formula; symmetry; functional; result
Pd5AgGe2; Immm; r²SCAN; volume of the conventional unit cell (Z = 2) 251.4 Å³
BeZnS2; R3m, no. 160; PBEsol; "volume of the conventional unit cell (hexagonal axes) 199.7 Å³; number of atoms in the cell 12"
ZrAuGa; P63/mmc, no. 194; LDA; "volume of the conventional unit cell 103.9 Å³; number of formula units Z 2; volume per atom 17.31 Å³"
ordered Ba0.75Sr0.25; Cmmm, no. 65; r²SCAN; volume of the conventional unit cell (8 atoms) 501.8 Å³
MgScCuZn; F-43m, no. 216; PBEsol; volume of the conventional unit cell (Z = 4) 261.5 Å³
Zr2AsTe2; R-3m, no. 166; r²SCAN; volume of the conventional unit cell (hexagonal axes, 15 atoms) 406.6 Å³
ordered MgAs0.5P1.5; C2, no. 5; PET-OMat-S (machine-learned potential); "volume of the conventional unit cell (12 atoms) 271.9 Å³; volume per atom 22.66 Å³"
Tm6Ni7Ga16; Fm-3m, no. 225; PBE; "volume of the conventional unit cell (Z = 4) 1899 Å³; volume per atom 16.37 Å³"
FeCo2Ni2Al3; Pn-3m; r²SCAN; volume of the conventional unit cell (Z = 2) 187.8 Å³
Y3PdHg2; P-3m1, no. 164; PBEsol; "volume of the conventional unit cell (Z = 1) 139.7 Å³; volume per atom 23.28 Å³"
Li2TeS4; I-42m; LDA; volume of the conventional unit cell (Z = 2) 306.7 Å³
ZrNbCAs; P63mc, no. 186; PBEsol; "volume of the conventional unit cell 119.2 Å³; number of formula units Z 2"